{"formula": "Sc₂Ru₁₂P₇", "sg": "P6̄", "xc": "r²SCAN", "unit cell volume (21 atoms) [Å³]": 290.4, "volume per atom [Å³]": 13.83}
{"formula": "Ga₃AlN₂Sb₂", "sg": "Pmm2", "xc": "GGA-PBE", "unit cell volume [Å³]": 153.7, "number of atoms in the cell": 8}
{"formula": "Co₂NiAg", "sg": "P4mm", "xc": "GGA-PBEsol", "unit cell volume (4 atoms) [Å³]": 47.88}
{"formula": "open-framework silicon (Si24)", "xc": "GGA-PBEsol", "unit cell volume [Å³]": 518.2, "number of atoms in the cell": 24}
{"formula": "NaCl-type cadmium selenide", "xc": "WC", "unit cell volume (8 atoms) [Å³]": 177.8}
{"formula": "PbFBr", "sg": "P4/nmm", "xc": "GGA-PBEsol", "unit cell volume (6 atoms) [Å³]": 129.5}
{"formula": "BaTaO₃", "sg": "Pm3̄m", "xc": "revTPSS", "unit cell volume [Å³]": 68.82, "number of atoms in the cell": 5}
{"formula": "Na₃Nd₂DyTe₆", "sg": "C2/m", "xc": "r2SCAN+rVV10", "unit cell volume (Z = 2) [Å³]": 772.6}
{"formula": "Pt₂Co₅Ni", "sg": "Immm", "xc": "GGA-PBEsol", "unit cell volume (16 atoms) [Å³]": 188.7, "volume per atom [Å³]": 11.80}
{"formula": "AgScS₂", "sg": "P4̄m2", "xc": "HSE", "unit cell volume [Å³]": 97.50, "number of atoms in the cell": 4}
{"formula": "FrRuF6", "sg": "R-3m", "xc": "GGA-PBEsol", "unit cell volume (hexagonal axes) [Å³]": 466.0, "number of formula units Z": 3}
{"formula": "Sc2CoPtGa4", "sg": "Amm2", "xc": "r²SCAN", "unit cell volume [Å³]": 258.6, "number of formula units Z": 2}
{"formula": "HfMoGa₆", "sg": "P4/mmm", "xc": "r²SCAN", "unit cell volume (Z = 1) [Å³]": 126.3}
{"formula": "InGeSbSe₄", "sg": "R3m", "xc": "r2SCAN+rVV10", "unit cell volume (hexagonal axes) [Å³]": 532.4, "number of formula units Z": 3, "volume per atom [Å³]": 25.35}
{"formula": "Ba₃AsBi", "sg": "P6₃/mmc", "xc": "GGA-PBE", "unit cell volume (10 atoms) [Å³]": 442.6}
{"formula": "PrRe₄B₄", "sg": "P4₂/n", "xc": "GGA-PBE", "unit cell volume (Z = 2) [Å³]": 238.5}
{"formula": "B3 aluminum phosphide", "xc": "PBEsol+D3", "unit cell volume [Å³]": 163.7, "number of formula units Z": 4, "volume per atom [Å³]": 20.46}
{"formula": "HgSb₃", "sg": "Pm3̄m", "xc": "PET-OMAD-S (machine-learned potential)", "unit cell volume [Å³]": 102.5, "number of atoms in the cell": 4}
{"formula": "Ba₂AuAs", "sg": "R3̄m", "xc": "DFT-LDA", "unit cell volume (hexagonal axes, Z = 3) [Å³]": 412.6}
{"formula": "rock-salt SrTe", "sg": "Fm-3m", "xc": "MACE-MPA-0 (machine-learned potential)", "unit cell volume [Å³]": 302.9, "number of atoms in the cell": 8, "volume per atom [Å³]": 37.87}
{"formula": "LiCuGa₂Se₄", "sg": "I4̄", "xc": "GGA-PBEsol", "unit cell volume (16 atoms) [Å³]": 353.2, "volume per atom [Å³]": 22.07}
{"formula": "IrGa₃", "sg": "P4₂/mnm", "xc": "r²SCAN", "unit cell volume [Å³]": 281.0, "number of formula units Z": 4}
{"formula": "CdSbS₂Br", "sg": "C2/m", "xc": "MACE-MPA-0+D3(BJ) (machine-learned potential)", "unit cell volume (Z = 4) [Å³]": 490.8}
{"formula": "ThIrGe₃", "sg": "I4mm", "xc": "r²SCAN", "unit cell volume [Å³]": 195.5, "number of formula units Z": 2}
{"formula": "La₄NiO₈", "sg": "Cmmm", "xc": "GGA-PBEsol", "unit cell volume [Å³]": 348.5, "number of formula units Z": 2, "volume per atom [Å³]": 13.40}
{"formula": "1T-platinum disulfide", "xc": "vdW-DF3-opt2", "remark": "doubtful: it relaxed to a cell whose proportions differ from the given one's by over 8%", "unit cell volume (Z = 1) [Å³]": 53.69, "volume per atom [Å³]": 17.90}
{"formula": "CuTe₂Br", "sg": "P2₁/c", "xc": "MACE-MPA-0 (machine-learned potential)", "unit cell volume [Å³]": 494.7, "number of atoms in the cell": 16}
{"formula": "TaNbMo₂", "sg": "C2/m", "xc": "HSE", "unit cell volume [Å³]": 132.1, "number of formula units Z": 2}
{"formula": "Pb₂SnNbO₆", "sg": "P4/mmm", "xc": "GGA-PBEsol", "unit cell volume (Z = 1) [Å³]": 135.4}
{"formula": "MgPdSn", "sg": "Pnma", "xc": "r²SCAN", "unit cell volume [Å³]": 241.9, "number of atoms in the cell": 12, "volume per atom [Å³]": 20.16}
{"formula": "Si₂GeP₄", "sg": "P2₁/m", "xc": "GGA-PBE", "unit cell volume (Z = 2) [Å³]": 317.4}
{"formula": "chalcopyrite CuGaS2", "sg": "I-42d", "xc": "DFT-LDA", "unit cell volume (Z = 4) [Å³]": 289.0}